Formula	Symmetry	Theory	Remark	Result
kesterite Cu2ZnGeTe4	-	r²SCAN	-	total spin moment per formula unit 0.00 μB
Ca2SeI2	#164	r2SCAN+rVV10	-	magnetic moment per formula unit 0.00 μB
alpha-potassium tetrafluoroargentate(II)	-	r²SCAN	the magnetic order is undecided	total magnetic moment 1.00 μB/formula unit
Co3Cu3Ni2	#10	rev-vdW-DF2	another spin order may be lower	net magnetic moment 5.72 μB/formula unit